Q: What does r²SCAN give for Zr$_{3}$Rh$_{5}$Si$_{2}$ (P4/mbm, No. 127)?
A: The energy above the convex hull is 79 meV per atom, the E$_{coh}$ is 6.32 eV per atom, the density of states at the Fermi energy is 0.60 per eV per atom, the Sommerfeld parameter γ from the bare DOS at E$_{F}$ is 14.2 mJ/(mol K²) and the ρ is 8.81 g/cm³.

Task: estimate the r²SCAN result for Y2B5 (P21/c).
Answer: energy above the convex hull 0.0 meV per atom, E$_{coh}$ 6.27 eV per atom, density of states at the Fermi energy 0.18 per eV per atom, Sommerfeld parameter γ from the bare DOS at E$_{F}$ 3.01 mJ/(mol K²) and ρ 4.41 g/cm³

Task: estimate the r²SCAN result for LaPt$_{4}$Al$_{3}$ (R$\bar{3}$m, No. 166).
Answer: energy above the convex hull 0.0 meV per atom, E$_{coh}$ 5.85 eV per atom, density of states at the Fermi energy 0.26 per eV per atom, Sommerfeld parameter γ from the bare DOS at E$_{F}$ 4.80 mJ/(mol K²), ρ 11.73 g/cm³ and formation energy with SOC -1.143 eV per atom

Q: What does r²SCAN give for Co$_{2}$CuGa$_{3}$ (P4/mmm, No. 123)?
A: The energy above the convex hull is 58 meV per atom, the E$_{coh}$ is 3.76 eV per atom, the density of states at the Fermi energy is 0.30 per eV per atom, the Sommerfeld parameter γ from the bare DOS at E$_{F}$ is 4.32 mJ/(mol K²) and the ρ is 8.90 g/cm³.

Task: estimate the r²SCAN+U result for hollandite KCr$_{4}$O$_{8}$.
Answer: energy above the convex hull 8 meV per atom, density of states at the Fermi energy 0.22 per eV per atom, Sommerfeld parameter γ from the bare DOS at E$_{F}$ 6.8 mJ/(mol K²) and ρ 4.43 g/cm³

Task: estimate the r²SCAN result for ScAu$_{5}$ (Cmmm, No. 65).
Answer: energy above the convex hull 71 meV per atom, E$_{coh}$ 3.94 eV per atom, density of states at the Fermi energy 0.35 per eV per atom, Sommerfeld parameter γ from the bare DOS at E$_{F}$ 4.98 mJ/(mol K²), ρ 15.94 g/cm³ and formation energy with SOC -0.425 eV per atom

Task: estimate the r²SCAN result for CaHfRuO$_{6}$ (P$\bar{3}$1c, No. 163).
Answer: energy above the convex hull 115 meV per atom, E$_{coh}$ 5.90 eV per atom, density of states at the Fermi energy 0.47 per eV per atom, Sommerfeld parameter γ from the bare DOS at E$_{F}$ 9.99 mJ/(mol K²), ρ 5.84 g/cm³ and formation energy with SOC -2.365 eV per atom

Task: estimate the r²SCAN result for Sr$_{3}$Au$_{8}$Sn$_{3}$ (Pnnm, No. 58).
Answer: energy above the convex hull 0.0 meV per atom, E$_{coh}$ 3.64 eV per atom, density of states at the Fermi energy 0.30 per eV per atom, Sommerfeld parameter γ from the bare DOS at E$_{F}$ 9.9 mJ/(mol K²), ρ 11.16 g/cm³ and formation energy with SOC -0.597 eV per atom

Task: estimate the r²SCAN result for Fe$_{13}$Ga$_{9}$ (C2/m, No. 12).
Answer: energy above the convex hull 25 meV per atom, E$_{coh}$ 4.01 eV per atom, density of states at the Fermi energy 0.42 per eV per atom, Sommerfeld parameter γ from the bare DOS at E$_{F}$ 21.6 mJ/(mol K²) and ρ 7.84 g/cm³

Task: estimate the r²SCAN result for BaSrIn$_{2}$Ge$_{2}$ (P$\bar{3}$m1, No. 164).
Answer: energy above the convex hull 41 meV per atom, E$_{coh}$ 3.32 eV per atom, density of states at the Fermi energy 0.39 per eV per atom, Sommerfeld parameter γ from the bare DOS at E$_{F}$ 5.46 mJ/(mol K²) and ρ 5.50 g/cm³

Q: What does r²SCAN give for Sr$_{5}$GaSi$_{2}$ (I4/mcm, No. 140)?
A: The energy above the convex hull is 25 meV per atom, the E$_{coh}$ is 3.09 eV per atom, the density of states at the Fermi energy is 0.43 per eV per atom, the Sommerfeld parameter γ from the bare DOS at E$_{F}$ is 8.16 mJ/(mol K²) and the ρ is 3.48 g/cm³.

Q: What does r²SCAN give for Ta$_{2}$W$_{3}$Mo$_{2}$ (R$\bar{3}$m, No. 166)?
A: The energy above the convex hull is 12 meV per atom, the E$_{coh}$ is 7.43 eV per atom, the density of states at the Fermi energy is 0.39 per eV per atom, the Sommerfeld parameter γ from the bare DOS at E$_{F}$ is 6.44 mJ/(mol K²), the ρ is 16.08 g/cm³ and the formation energy with SOC is -0.128 eV per atom.

Task: estimate the r²SCAN result for HfTi$_{5}$C$_{5}$ (C2/m, No. 12).
Answer: energy above the convex hull 75 meV per atom, E$_{coh}$ 7.09 eV per atom, density of states at the Fermi energy 0.34 per eV per atom, Sommerfeld parameter γ from the bare DOS at E$_{F}$ 8.9 mJ/(mol K²), ρ 6.24 g/cm³ and formation energy with SOC -0.920 eV per atom

Q: What does r²SCAN give for Sc2VRh5B2 (P4/mbm)?
A: The energy above the convex hull is 39 meV per atom, the E$_{coh}$ is 6.05 eV per atom, the density of states at the Fermi energy is 0.23 per eV per atom, the Sommerfeld parameter γ from the bare DOS at E$_{F}$ is 5.4 mJ/(mol K²) and the ρ is 8.49 g/cm³.

Task: estimate the r²SCAN result for MnNi$_{4}$Ir (Cmmm, No. 65).
Answer: energy above the convex hull 50 meV per atom, E$_{coh}$ 4.93 eV per atom, density of states at the Fermi energy 0.78 per eV per atom, Sommerfeld parameter γ from the bare DOS at E$_{F}$ 11.10 mJ/(mol K²), ρ 11.44 g/cm³ and formation energy with SOC -0.108 eV per atom

Q: What does r²SCAN give for YScIr (C2/m, No. 12)?
A: The energy above the convex hull is 82 meV per atom, the E$_{coh}$ is 5.85 eV per atom, the density of states at the Fermi energy is 0.89 per eV per atom, the Sommerfeld parameter γ from the bare DOS at E$_{F}$ is 6.30 mJ/(mol K²), the ρ is 7.97 g/cm³ and the formation energy with SOC is -0.759 eV per atom.